Simulation summary

Task: estimate the r2SCAN+SOC result for Ag$_{8}$CuIn$_{3}$ (space group #156).
Answer: conventional cell volume 225.3 Å³ and number of formula units Z 1

Task: estimate the DFT (r2SCAN) result for LiZr$_{2}$Zn$_{3}$ (space group #212).
Answer: conventional cell volume (24 atoms) 402.2 Å³ and volume per atom 16.76 Å³

Task: estimate the DFT (r2SCAN) result for monazite-type LaVO$_{4}$.
Answer: conventional cell volume (24 atoms) 334.3 Å³

Q: What does DFT (r2SCAN) give for Ni$_{2}$PSb$_{2}$Cl (space group #4)?
A: The conventional cell volume (12 atoms) is 217.3 Å³.